DFT results

zirconium ruthenium nitride Zr₄RuN₂ (Cmcm, #63) by r2SCAN → intraband plasma frequency 3.14 eV, Fermi-surface rms average of vF 3.49 ×10⁵ m/s, figure of merit ρ0λ 18.7 ×10⁻¹⁶ Ω m², lowest Drude plasma frequency 2.72 eV, plasma frequency along the direction where it is highest 3.82 eV, electrical resistivity times electron mean free path (ρ·λ) for transport along the best axis 13.1 ×10⁻¹⁶ Ω m²
intermetallic Ti₆Co₅Ir (Immm, #71) by r2SCAN → intraband plasma frequency 3.49 eV, Fermi-surface rms average of vF 3.27 ×10⁵ m/s, figure of merit ρ0λ 14.2 ×10⁻¹⁶ Ω m², lowest Drude plasma frequency 3.32 eV, plasma frequency along the direction where it is highest 3.68 eV, electrical resistivity times electron mean free path (ρ·λ) for transport along the best axis 12.5 ×10⁻¹⁶ Ω m²
intermetallic Y₃Pt₂Ga₇ (Cmmm, #65) by r2SCAN → intraband plasma frequency 4.38 eV, Fermi-surface rms average of vF 6.30 ×10⁵ m/s, figure of merit ρ0λ 17.2 ×10⁻¹⁶ Ω m², lowest Drude plasma frequency 2.57 eV, plasma frequency along the direction where it is highest 5.07 eV, electrical resistivity times electron mean free path (ρ·λ) for transport along the best axis 13.1 ×10⁻¹⁶ Ω m²
Cu₄Sr₂GeAs₃ (P4̄m2, #115) by r2SCAN → intraband plasma frequency 2.91 eV, Fermi-surface rms average of vF 4.20 ×10⁵ m/s, figure of merit ρ0λ 26.6 ×10⁻¹⁶ Ω m², lowest Drude plasma frequency 2.20 eV, plasma frequency along the direction where it is highest 3.21 eV, electrical resistivity times electron mean free path (ρ·λ) for transport along the best axis 22.3 ×10⁻¹⁶ Ω m²
ordered W₀.₁₈₇₅Mo₀.₈₁₂₅ (Amm2, #38) by r2SCAN → intraband plasma frequency 7.19 eV, Fermi-surface rms average of vF 7.85 ×10⁵ m/s, figure of merit ρ0λ 8.34 ×10⁻¹⁶ Ω m², lowest Drude plasma frequency 7.18 eV, plasma frequency along the direction where it is highest 7.20 eV, electrical resistivity times electron mean free path (ρ·λ) for transport along the best axis 8.28 ×10⁻¹⁶ Ω m²
rubidium protactinium uranium telluride Rb₂PaUTe₄ (P2/m, #10) by r²SCAN+rVV10 → intraband plasma frequency 0.93 eV, Fermi-surface rms average of vF 2.20 ×10⁵ m/s, figure of merit ρ0λ 129 ×10⁻¹⁶ Ω m², lowest Drude plasma frequency 0.13 eV, plasma frequency along the direction where it is highest 1.31 eV, electrical resistivity times electron mean free path (ρ·λ) for transport along the best axis 70.0 ×10⁻¹⁶ Ω m²
barium rhodium boride BaRh₂B₂ (Fddd, #70) by r2SCAN → intraband plasma frequency 2.41 eV, Fermi-surface rms average of vF 3.88 ×10⁵ m/s, figure of merit ρ0λ 34.3 ×10⁻¹⁶ Ω m², lowest Drude plasma frequency 2.19 eV, plasma frequency along the direction where it is highest 2.68 eV, electrical resistivity times electron mean free path (ρ·λ) for transport along the best axis 29.4 ×10⁻¹⁶ Ω m²
ScMg2In (Amm2) by r2SCAN → intraband plasma frequency 3.84 eV, Fermi-surface rms average of vF 5.20 ×10⁵ m/s, figure of merit ρ0λ 18.5 ×10⁻¹⁶ Ω m², lowest Drude plasma frequency 3.47 eV, plasma frequency along the direction where it is highest 4.12 eV, electrical resistivity times electron mean free path (ρ·λ) for transport along the best axis 16.4 ×10⁻¹⁶ Ω m²